Calculated properties

According to r²SCAN, the Ra8SnO6 (001) surface (space group I4/mmm, #139) has a molecular CH4 adsorption energy (DFT, r2SCAN) of -0.10 eV.
At the HSE level, a random alloy of Ga0.489In0.511Sb (space group F-43m) shows a bandgap calculated with spin–orbit coupling (SOC) of 0.28 eV and a computed band gap bowing parameter of 0.46 eV.
At the r²SCAN level, CaAsS3 (space group P21/c, #14) shows a ⟨q_Bader⟩(Ca) of 1.58 e, a ⟨q_Bader⟩(As) of 0.93 e and a ⟨q_Bader⟩(S) of -0.83 e.
At the r2SCAN+U level, Sr3CrTa2O9 (space group P-3m1, #164) shows a formation energy per atom of -3.21 eV atom⁻¹.